First-principles data

Rb4HCl2Br in P2/m was studied in HSE, where its lowest zone-centre optic mode frequency (negative when imaginary) equals 36.09 cm⁻¹.

Li2TlAsI6 in R-3 (+2% uniaxial strain along [0001]) was studied in r²SCAN, where its E(ε) − E(0) equals 0.574 meV per atom and its uniaxial tensile stress (negative in compression) equals 0.242 GPa.

CuIrPt2Ni4Al8 in C2/m was studied in GGA-PBEsol, where its volume equals 12.8 Å³ per atom.

orthorhombic Bi2TeO6(010) on cubic AlP(100) was studied in r2SCAN+rVV10 with HSE06 band edges, where its valence band discontinuity ΔE_v (positive if higher in the film) equals -2.12 eV and its conduction band discontinuity ΔE_c (positive if higher in the film) equals -1.42 eV.